CoSn2 [I4/mcm] was studied in SevenNet-0 (machine-learned potential), where its frequency of the lowest Γ-point optical mode (negative values denote imaginary frequencies) equals 56.47 cm^-1. Within r2SCAN, ZrPd8Sn2 [C2/m] is found to have an imaginary part of the interband dielectric function at 0.5 eV of 94, an imaginary part of the interband dielectric function at 0.75 eV of 62, an imaginary part of the interband dielectric function at 1 eV of 40, an imaginary part of the interband dielectric function at 1.25 eV of 24, an imaginary part of the interband dielectric function at 1.5 eV of 20 and an imaginary part of the interband dielectric function at 2 eV of 23. rhombohedral Pd₆La₂BSb [R3̄m, rhombohedral] was studied in r2SCAN, where its average Bader volume per La atom equals 22.1 Å3, its average Bader volume per Pd atom equals 19.9 Å3, its average Bader volume per B atom equals 6.1 Å3 and its average Bader volume per Sb atom equals 24.7 Å3. Within r2SCAN+rVV10, monoclinic Sr₂GeTe₂S₂ [P2₁/m, monoclinic] is found to have an average Bader volume per Sr atom of 19.7 Å3, an average Bader volume per Ge atom of 15.5 Å3, an average Bader volume per Te atom of 43.8 Å3 and an average Bader volume per S atom of 29.2 Å3. Within SevenNet-l3i5 (machine-learned potential), X2-yttrium orthosilicate [C2/c, monoclinic] ((001) plane strained biaxially by -1%) is found to have a total energy per atom referenced to zero strain of 1.887 meV per atom and a half-trace of the in-plane stress tensor (compression negative) of -2.205 GPa. hexagonal YRh₃B₂ (yttrium rhodium boride) [P6/mmm, hexagonal] was studied in r2SCAN, where its density of states at the Fermi energy equals 0.36 per eV per atom. rhombohedral ordered GeTe₀.₈₇₅S₀.₁₂₅ [R3m, rhombohedral] was studied in r2SCAN+rVV10, where its shear elastic modulus equals 27 GPa and its E-modulus equals 65 GPa. Within r2SCAN+rVV10 with HSE06 band edges, a Te vacancy defect in monoclinic CsAgHfTe₃ (cesium silver hafnium telluride) [P2₁/m, monoclinic] (Wyckoff position 2e at (0.53, 0.25, 0.87)) (remark: further charges may be stable) is found to have an unpaired electron count at charge +2 of 0.00 and an unpaired electron count at charge +1 of 1. ZnSiO3 [Ibam] was studied in r2SCAN (remark: elastically unstable), where its ρ equals 3.80 g cm⁻³. As measured, ZnSiO3 (ilmenite, R-3) has a density of 5.253 g/cm³ (X-ray density, powder X-ray diffraction). Within r2SCAN, a configurationally random alloy of CaZn₁.₂Ni₃.₈ [P6/mmm, hexagonal] is found to have a mean separation between nearest-neighbor zinc atoms of 2.55 Å, a mean separation between nearest-neighbor zinc and nickel atoms of 2.46 Å and a mean separation between nearest-neighbor nickel atoms of 2.44 Å. monoclinic Cu₂K₂GeS₄ [P2/c, monoclinic] was studied in r2SCAN, where its K/μ equals 2.10, its longitudinal wave speed cL equals 4.18 km s⁻¹, its sound velocity vT (shear mode) equals 2.26 km s⁻¹, its mean sound velocity vm equals 2.52 km s⁻¹, its Debye temperature TD equals 270 K and its theoretical minimum κL equals 0.63 W/mK. rhombohedral SrHTe [R3m, rhombohedral] was studied in r2SCAN+rVV10, where its ab-plane effective electron mass equals 0.52 m_0 and its electron mass parallel to the c-axis equals 0.77 m_0. RbFe2S3 [Cmcm] (at 300 K) was studied in r2SCAN, where its median free path of the heat carriers equals 9.5 nm, its median heat-carrier speed equals 2.1 km s⁻¹ and its median relaxation time of heat-carrying phonons equals 3.6 ps. N-type conduction in trigonal Pd₃V₂S₈ (palladium vanadium sulfide) [P3̄m1, trigonal] was studied in HSE06 + SOC, where its thermoelectric power (TEP) at 600 K with doping of 1e+18 per cubic centimetre equals -646 uV/K, its thermoelectric power (TEP) at 600 K with doping of 1e+19 per cubic centimetre equals -448 uV/K, its thermoelectric power (TEP) at 600 K with doping of 1e+20 per cubic centimetre equals -255 uV/K and its thermoelectric power (TEP) at 600 K with doping of 1e+21 per cubic centimetre equals -84 uV/K. Within r2SCAN + SOC, orthorhombic intermetallic Co₅Ni₂Pt [Pmmn, orthorhombic] is found to have a Ni orbital moment for magnetization along the a axis of 0.039 Bohr magnetons. Y2B3C [Imm2] was studied in LDA, where its electronic density of states near the Fermi level (within about 0.2 eV) equals 0.232 states/eV per atom.